First-principles data

[DFT-r2SCAN] Zr23Sn8RuO64 (space group P-42m): magnetic moment = 0.00 μB per formula unit